Crystal  Symmetry  Theory  Remark  Net magnetic moment [μB per formula unit]
ScZr2NbAu2  P4/mmm  DFT-r2SCAN  -  0.00
monoclinic Ni3P3O11  No. 14  r²SCAN+U  -  0.00
tetragonal Al2AgLiS4  No. 82  DFT-r2SCAN  -  0.00
monoclinic CuPrS2  No. 14  DFT-r2SCAN  4f moments left out  0.00
monoclinic Ta2ZrHfO9  No. 12  DFT-HSE06  -  0.00
tetragonal Cd5Li6Se6S2  No. 115  DFT-r2SCAN  -  0.00
hexagonal HfZn3O5  No. 194  DFT-r2SCAN  -  0.00
monoclinic VTaS5  No. 6  DFT-PBE  -  0.21
hexagonal PbPtU  No. 189  DFT-r2SCAN  another spin order may be lower  3.01
rhombohedral Sc2Na3Se3  No. 166  DFT-r2SCAN  -  0.00
orthorhombic Mn2OF3  No. 74  r²SCAN+U  -  9.0
LiHB2O4  P1  DFT-r2SCAN  -  0.00
cubic ScLiCs2Br6  No. 225  r²SCAN+rVV10  -  0.00
BiInO4  P2/c  DFT-r2SCAN  -  0.00
hexagonal Rh6PrLaB4  No. 191  DFT-PBEsol  another spin order may be lower  1.89
orthorhombic Ga4ZnCu11  No. 35  DFT-r2SCAN  -  0.00